DFT results

ScGa7N8 [Cm], holes | r²SCAN+SOC | highest power factor over relaxation time (300 K) 17 ×10¹⁰ W/(m K² s) | highest power factor over relaxation time (600 K) 39 ×10¹⁰ W/(m K² s) | highest power factor over relaxation time (900 K) 47 ×10¹⁰ W/(m K² s)
rhodium(111)/β-gallia-structured gallium oxide (010) | r²SCAN+rVV10 (remark: this method failed a lab check: a work of adhesion's change between two substrates) | work of separation 2.08 J/m² | work of adhesion (at most twice the metal's surface energy) 2.08 J/m² | contact angle 103 degrees
tetragonal intermetallic RuPt2AuAl2 [P-4m2] | r²SCAN+SOC | density of states within about 0.2 eV of the Fermi level 0.622 states/eV per atom
orthorhombic intermetallic Fe4Ni3Pd [Pmma] | r2SCAN | states at the Fermi level 0.60 per eV per atom
orthorhombic lithium silver selenide (Li3AgSe2) [Ibam] | r2SCAN | energy above hull 18 meV/atom | cohesive energy 3.20 eV/atom | density 4.02 g/cm³
tetragonal Au1 Cu1 La2 Pt2 Zn4 [P-4m2], superlattice, 1/1 stacking | mBEEF (remark: doubtful: it includes the strain energy of another functional's geometry) | formation energy -0.70 eV per atom
tetragonal intermetallic CaAu4Al3 [P4/mmm] | r2SCAN | calculated band gap 0.00 eV
trigonal intermetallic In4Bi [P-3m1] | PET-OMat-S (machine-learned potential) (remark: without LO-TO splitting) | highest zone-center phonon 97 cm⁻¹
tetragonal N2 Sb3 Sr7 [I4/mmm] | r²SCAN+rVV10 | volume 29.5 Å³ per atom
monoclinic As1 Cu1 O3 [C2/m] | HSE06 | calculated least direct gap 1.27 eV
SmNi3Zn9 [C2/m], (021) surface, no spin | r2SCAN | surface energy 1.30 J/m²
SrV2O6 [C2/c] | r2SCAN | formation energy -2.80 eV per atom